Calculated properties

| compound | symmetry | system | method | lowest zone-center optical phonon frequency (negative if imaginary) [cm-1] |
|---|---|---|---|---|
| rhombohedral ordered MgSe₀.₅Te₀.₅ | R3̄m, no. 166 | +1% [11̄00] uniaxial strain | SOGGA11 | 86.00 |